DFT results

r2SCAN run on Mn4Pd3Fe [P4/mmm] finished: volume of the unit cell (Z = 1) = 116.7 Å³, volume per atom = 14.59 Å³
PET-MAD-S 1.6 (machine-learned potential) run on Hf4ZrTiN2 [C2/m] finished: volume of the unit cell = 269.4 Å³, number of formula units Z = 2, volume per atom = 16.84 Å³
r2SCAN run on Hf2ZrNi4Bi2Sb2 [I-42m] finished: volume of the unit cell = 451.0 Å³, number of atoms in the cell = 22
r²SCAN+rVV10 run on La₂GeI₂ [P-4m2, tetragonal] finished: volume of the unit cell (5 atoms) = 174.3 Å³, volume per atom = 34.86 Å³
PBE+D3(BJ) run on LiHAs2O6 [R32] finished: volume of the unit cell (hexagonal axes, Z = 3) = 245.7 Å³
PET-OMat-S (machine-learned potential) run on Cu₃LaP₂ [P-3m1, trigonal] finished: volume of the unit cell (Z = 1) = 96.44 Å³
SevenNet-l3i5 (machine-learned potential) run on Au₆TiY [Pmm2, orthorhombic] finished: volume of the unit cell (Z = 1) = 151.7 Å³
SevenNet-l3i5 (machine-learned potential) run on CdGePAs [R3m] finished: volume of the unit cell (hexagonal axes) = 308.0 Å³, number of formula units Z = 3
r2SCAN run on hcp Mg finished: volume of the unit cell = 45.11 Å³, number of atoms in the cell = 2
r2SCAN run on IrGeAs [Pmn21] finished: volume of the unit cell (6 atoms) = 102.4 Å³
PET-MAD-S 1.6+D3(BJ) (machine-learned potential) run on Sr₄S₃Se [Pm-3m, cubic] finished: volume of the unit cell = 223.6 Å³, number of atoms in the cell = 8
PET-OMat-S (machine-learned potential) run on Hf2Mo3N4 [P-3m1] finished: volume of the unit cell = 105.0 Å³, number of formula units Z = 1
PBEsol run on Ni6Mn5Fe [C2/m] (remark: doubtful) finished: volume of the unit cell (24 atoms) = 256.9 Å³
r2SCAN run on NiCo [P-3m1, trigonal] finished: volume of the unit cell = 63.72 Å³, number of formula units Z = 3, volume per atom = 10.62 Å³
r²SCAN+U run on MnBa₂Si₂O₇ [P-42₁m, tetragonal] finished: volume of the unit cell = 375.8 Å³, number of atoms in the cell = 24
rev-vdW-DF2 run on half-Heusler RhHfSb finished: volume of the unit cell = 245.9 Å³, number of formula units Z = 4